calcium titanate-type magnesium aluminum oxide by MACE-MPA-0 (machine-learned potential) => unit-cell volume (28 atoms) 247.0 Å³, volume per atom 8.822 Å³
orthorhombic calcium nickel silicide (Ca2Ni3Si2) (space group Pmma, No. 51) by r2SCAN meta-GGA => unit-cell volume 240.8 Å³, number of atoms in the cell 14
tetragonal scandium ruthenium germanide (ScRu2Ge2) (space group I4/mmm, No. 139) by r2SCAN meta-GGA => unit-cell volume 168.3 Å³, number of formula units Z 2
monoclinic Ti16C5N3 (space group Cm, No. 8) by r2SCAN meta-GGA => unit-cell volume 617.8 Å³, number of atoms in the cell 48